Simulation summary

Co3Zr5B (No. 193) was studied in DFT-PBE, where its unit cell volume equals 299.7 Å³ and its number of formula units Z equals 2.
In2MgO4 (No. 11) was studied in DFT-r2SCAN, where its unit cell volume (14 atoms) equals 187.1 Å³ and its volume per atom equals 13.36 Å³.
Within DFT-PBEsol, InAlZn2Sc2O8 (No. 8) is found to have a unit cell volume of 331.6 Å³ and a number of atoms in the cell of 28.
In2SrBaN2 (No. 74) was studied in DFT-r2SCAN, where its unit cell volume (24 atoms) equals 538.7 Å³.
Sr3Sc2O6 (R-3c) was studied in DFT-r2SCAN, where its unit cell volume (hexagonal axes) equals 939.8 Å³ and its number of atoms in the cell equals 66.
Within DFT-HSE06, Ti5HfN6 (No. 187) is found to have a unit cell volume of 116.4 Å³ and a number of atoms in the cell of 12.
VMnO4 (No. 63) was studied in r²SCAN+U, where its unit cell volume equals 287.8 Å³ and its number of formula units Z equals 4.
Within r²SCAN+rVV10, ZrNaCsS3 (No. 63) is found to have a unit cell volume of 682.8 Å³ and a number of formula units Z of 4.
In3AlHg2Te8 (No. 5) was studied in DFT-PBEsol, where its unit cell volume (28 atoms) equals 944.7 Å³ and its volume per atom equals 33.74 Å³.
Within DFT-r2SCAN, Ga2NiCo4Cu (No. 166) is found to have a unit cell volume (hexagonal axes, Z = 3) of 271.7 Å³ and a volume per atom of 11.32 Å³.
Within r²SCAN+rVV10, SnIn2BaBr6 (No. 146) is found to have a unit cell volume (hexagonal axes, Z = 3) of 1040 Å³.
Within DFT-PBEsol, B20 MnSi is found to have a unit cell volume of 90.13 Å³ and a number of atoms in the cell of 8.
Sc2C (P-3m1) was studied in r²SCAN+D4, where its unit cell volume equals 53.58 Å³ and its number of formula units Z equals 1.
TiY2N3 (No. 164) was studied in DFT-r2SCAN, where its unit cell volume (Z = 1) equals 76.02 Å³ and its volume per atom equals 12.67 Å³.
Within DFT-r2SCAN, Rb6TlPb8 (R-3) is found to have a unit cell volume (hexagonal axes, 45 atoms) of 2081 Å³ and a volume per atom of 46.24 Å³.
Ca2CoSi2 (C2/m) was studied in DFT-r2SCAN, where its unit cell volume (20 atoms) equals 397.8 Å³ and its volume per atom equals 19.89 Å³.
HfGeSi4N8 (No. 6) was studied in MACE-MPA-0 (machine-learned potential), where its unit cell volume equals 165.9 Å³ and its number of atoms in the cell equals 14.
Within r²SCAN+U, VCrO4 (No. 35) is found to have a unit cell volume (Z = 2) of 119.0 Å³.
Zn4S3Se (No. 115) was studied in r²SCAN+D4+SOC, where its unit cell volume (8 atoms) equals 160.7 Å³.
Ti4SeTe7 (No. 156) was studied in r²SCAN+rVV10, where its unit cell volume equals 328.7 Å³ and its number of atoms in the cell equals 12.
GaAl3P2Bi2 (No. 160) was studied in PBEsol+D3, where its unit cell volume (hexagonal axes) equals 617.4 Å³ and its number of formula units Z equals 3.
Within AM05, TiLi2K2Se4 (No. 21) is found to have a unit cell volume (18 atoms) of 494.3 Å³.
Within rVV10, Al2Mo (No. 139) is found to have a unit cell volume of 93.41 Å³, a number of formula units Z of 2 and a volume per atom of 15.57 Å³.
GaIr (No. 62) was studied in PET-OMAD-S (machine-learned potential), where its unit cell volume (8 atoms) equals 118.1 Å³.
SrAg2SeTe (P3m1) was studied in rev-vdW-DF2, where its unit cell volume equals 136.9 Å³ and its number of formula units Z equals 1.
WS2O (Cmme) was studied in DFT-HSE06 (remark: doubtful: it relaxed to a cell whose proportions differ from the given one's by over 8%), where its unit cell volume equals 421.8 Å³ and its number of formula units Z equals 4.
Mg3SnSe4 (I-42m) was studied in DFT-r2SCAN, where its unit cell volume (Z = 2) equals 461.9 Å³.
VCsSi2O6 (No. 31) was studied in PBE+U, where its unit cell volume equals 319.6 Å³ and its number of formula units Z equals 2.
Within DFT-PBEsol, MnPt (No. 123) is found to have a unit cell volume (Z = 1) of 27.79 Å³.
Hg2SO4 (P2/c) was studied in revPBE, where its unit cell volume equals 297.4 Å³, its number of atoms in the cell equals 14 and its volume per atom equals 21.24 Å³.
SnPb2STeSe (No. 5) was studied in rev-vdW-DF2, where its unit cell volume equals 370.8 Å³ and its number of atoms in the cell equals 12.
Zr2PtSr3O9 (No. 14) was studied in DFT-r2SCAN, where its unit cell volume (Z = 4) equals 800.4 Å³.